Simulation summary

[r2SCAN+rVV10] NiPdSe₄ in P2/m, monoclinic: width of hyperbolic range = 0.00 eV, mean interband ε2 from 800 to 2500 nm = 40
[r2SCAN+rVV10] Sn(100) (I4₁/amd)/BaZrO₃(110) (Pm-3m) (remark: this method failed a lab check: work of separation): work of separation = 0.791 J/m²